{"formula": "I23 Bi₁₂GeO₂₀(110) covered by P6₃/mmc Re(10-11)", "xc": "r²SCAN+rVV10 with HSE06 band edges", "remark": "this method failed a lab check: a barrier's change between two metals on one substrate", "hole barrier [eV]": 2.23}
{"formula": "SbTi on amorphous ZrO2", "xc": "r²SCAN with HSE06 band edges", "remark": "a learned potential made the glass; doubtful", "hole barrier [eV]": 4.01}
{"formula": "Al₀.₆Ta₀.₄O₁.₃₈N₀.₃₅/GaN", "xc": "r²SCAN with hybrid band edges", "remark": "a learned potential made the glass", "hole barrier [eV]": 0.217}
{"formula": "Fm-3m PbSe(100) covered by P6₃/mmc ZrNi₃(10-10), coincidence cell 3", "xc": "r²SCAN+rVV10 with HSE06 band edges", "remark": "this method failed a lab check: a barrier's change between two metals on one substrate", "hole barrier [eV]": 0.339}
{"formula": "amorphous Al0.9Nb0.1O1.6 on GaN", "xc": "r²SCAN with hybrid band edges", "remark": "a learned potential made the glass", "hole barrier [eV]": 1.332}
{"formula": "amorphous Nb0.7Hf0.3O2.35 on 4H-SiC", "xc": "r²SCAN with hybrid band edges", "remark": "a learned potential made the glass", "hole barrier [eV]": 2.333}
{"formula": "Ir₃Co/HfO₂", "xc": "r²SCAN with HSE06 band edges", "remark": "a learned potential made the glass; doubtful", "hole barrier [eV]": 3.183}
{"formula": "crystalline AuIr/HfO₂", "xc": "r²SCAN with HSE06 band edges", "remark": "a learned potential made the glass; doubtful", "hole barrier [eV]": 2.939}